DFT results

- Cs2KCoCl6 in Immm, #71: r2SCAN+U+rVV10 cell volume V (Z = 2) 593.4 Å³
- NaLi2Cr6O12 in P-3, #147: PBE+U volume of the conventional unit cell (Z = 1) 210.4 Å³
- Nb2Pd in I4/mcm: r2SCAN volume of the conventional unit cell (Z = 4) 209.2 Å³, volume per atom 17.43 Å³
- V2NiCu in P4/mmm: LDA volume of the conventional unit cell (4 atoms) 45.67 Å³
- Sc2Rh5AgB2 in Cmmm: r2SCAN unit cell volume (Z = 2) 281.8 Å³, volume per atom 14.09 Å³
- NbGaSi in Cmcm, #63: r2SCAN unit cell volume (Z = 4) 184.8 Å³
- ringwoodite (dimagnesium silicate): WC volume of the conventional unit cell 533.0 Å³, number of atoms in the cell 56
- MgLa2Zn3 in P4/mmm, #123: PBEsol conventional cell volume 133.9 Å³, number of formula units Z 1